DFT results

crystal  symmetry  functional  result
La<sub>2</sub>Co<sub>2</sub>Ga<sub>2</sub>C  No. 12  r²SCAN  La 5d partial density of states at the Fermi level per eV per La atom 0.48; La 4f partial density of states at the Fermi level per eV per La atom 0.066; Co 3d partial density of states at the Fermi level per eV per Co atom 0.54; Ga 4s partial density of states at the Fermi level per eV per Ga atom 0.028; Ga 4p partial density of states at the Fermi level per eV per Ga atom 0.34; C 2p partial density of states at the Fermi level per eV per C atom 0.16
LaZnIn5  P4/mmm  r²SCAN  La 5d partial density of states at the Fermi level per eV per La atom 0.41; La 4f partial density of states at the Fermi level per eV per La atom 0.14; Zn 3d partial density of states at the Fermi level per eV per Zn atom 0.013; In 5s partial density of states at the Fermi level per eV per In atom 0.098; In 5p partial density of states at the Fermi level per eV per In atom 0.28
Yb<sub>2</sub>Cu<sub>4</sub>As<sub>3</sub>  No. 189  r²SCAN  Yb 5d partial density of states at the Fermi level per eV per Yb atom 0.16; Yb 4f partial density of states at the Fermi level per eV per Yb atom 1.19; Cu 3d partial density of states at the Fermi level per eV per Cu atom 0.094; As 4s partial density of states at the Fermi level per eV per As atom 0.015; As 4p partial density of states at the Fermi level per eV per As atom 0.26
Mg<sub>13</sub>Pt<sub>2</sub>  No. 2  r²SCAN  Pt 5d partial density of states at the Fermi level per eV per Pt atom 0.11